Calculated properties

vdW-DF-cx run on phenacite-type Li2WO4 finished: unit cell volume (hexagonal axes, 126 atoms) = 1746 Å³